DFT results

Task: estimate the r2SCAN+rVV10 with HSE06 band edges result for a Sn(100) contact on CaMg2As2(0001), coincidence cell 3 (remark: this method failed a lab check: a barrier's change between two metals on one substrate).
Answer: Schottky barrier to the conduction band 1.39 eV and Schottky barrier to the valence band 0.450 eV

Task: estimate the r2SCAN+rVV10 with HSE06 band edges result for a NbB2(11-20) contact on TiP2S6(110) (remark: this method failed a lab check: a barrier's change between two metals on one substrate).
Answer: Schottky barrier to the conduction band 1.07 eV and Schottky barrier to the valence band 1.26 eV

Q: What does r2SCAN with HSE06 band edges give for a LaTe/InAlAs2(001) stack (remark: this method failed its lab check)?
A: The Schottky barrier to the conduction band is 0.08 eV and the Schottky barrier to the valence band is 1.28 eV.

Task: estimate the r2SCAN with HSE06 band edges result for a CoSi2/Si(111) stack, with interfacial H (remark: this method failed its lab check).
Answer: Schottky barrier to the conduction band 0.62 eV and Schottky barrier to the valence band 0.50 eV